DFT results

## SSe₁₁ (P2, #3), temperature: 600, bands: hse06, carriers: holes, doping: 19
AMSET without the carriers' screening of phonons (r²SCAN's bands fitted to HSE06's, with spin-orbit coupling) results
inverse hole lifetime due to polar phonons in the impurity-free crystal at 600 K: 40.9 per ps
p-type Seebeck coefficient S (10¹⁹ cm⁻³, 600 K, AMSET): 505 μV K⁻¹